DFT results

Q: What does OFR2 give for K2NaAgO2 (P-4m2)?
A: The unit cell volume is 99.15 Å³ and the number of formula units Z is 1.

Task: estimate the r2SCAN result for scandium oxide (Sc2O3) (Pna2_1).
Answer: unit-cell volume (Z = 8) 492.8 Å³

Q: What does r2SCAN give for WNiRu (Cmcm)?
A: The cell volume V is 161.6 Å³ and the number of atoms in the cell is 12.

Task: estimate the r2SCAN result for wurtz-stannite Cu2CdSiS4.
Answer: cell volume V 305.3 Å³ and number of formula units Z 2

Task: estimate the r2SCAN result for RhSn2 (Cmce).
Answer: volume of the unit cell (24 atoms) 492.0 Å³

Task: estimate the r2SCAN result for Y3Mo(PO4)4 (P1).
Answer: volume of the unit cell (24 atoms) 273.1 Å³

Q: What does SevenNet-0 (machine-learned potential) give for Cs2RbMg12As9 (Cmmm)?
A: The unit cell volume is 1306 Å³, the number of formula units Z is 2 and the volume per atom is 27.21 Å³.

Task: estimate the LDA result for Mg3CTe (Pm-3m).
Answer: conventional cell volume 85.82 Å³ and number of formula units Z 1